- monoclinic Li3H(OH)2 [P21/m, No. 11]: r²SCAN+D4 formation enthalpy -1.3 eV/atom
- wurtzite LiBr: DFT (r2SCAN) formation enthalpy -1.7 eV/atom [experimental value: LiBr (NaCl type, Fm-3m): formation enthalpy -83.9 kcal/mol (298 K)]
- rhombohedral Sc2InGaN4 (scandium indium gallium nitride) [R-3m, No. 166]: DFT (PBEsol) formation enthalpy -1.0 eV/atom
- wurtzite CdSe [P63mc, No. 186]: r²SCAN+rVV10 formation enthalpy -0.7 eV/atom [experimental value: formation enthalpy -136 kJ/mol, or -0.705 eV/atom (α (hexagonal), 298 K)]
- orthorhombic Sr2Co2O5 (strontium cobalt oxide) [Cmcm, No. 63]: r²SCAN+U formation enthalpy -2.1 eV/atom
- orthorhombic AcThTaO6 (actinium thorium tantalum oxide) [Cmc21, No. 36]: DFT (r2SCAN) formation enthalpy -3.7 eV/atom
- trigonal Mg5Zn3Ta4O18 (magnesium zinc tantalum oxide) [P3, No. 143]: r²SCAN+rVV10 formation enthalpy -2.8 eV/atom
- triclinic Co3MnF12 (cobalt manganese fluoride) [P-1, No. 2]: r²SCAN+U formation enthalpy -2.3 eV/atom